{"compound": "AgP10", "space_group": "P-1", "method": "r2SCAN+rVV10", "second-order elastic constant C11 [GPa]": 47.6, "second-order elastic constant C12 [GPa]": 11.2, "second-order elastic constant C13 [GPa]": 6.5, "second-order elastic constant C22 [GPa]": 50.1, "second-order elastic constant C23 [GPa]": 29.0, "second-order elastic constant C33 [GPa]": 103}
{"compound": "cubic CuSe8V4", "space_group": "F-43m", "method": "r²SCAN", "second-order elastic constant C11 [GPa]": 96.6, "second-order elastic constant C12 [GPa]": 50.5, "second-order elastic constant C44 [GPa]": 20.8}